Simulation summary

thallium bismuth ditelluride (10-14) [R-3m] by HSE06, as a correction to r²SCAN+rVV10 => surface ionization energy (HSE06) 4.48 eV, surface electron affinity χ calculated with HSE06 3.95 eV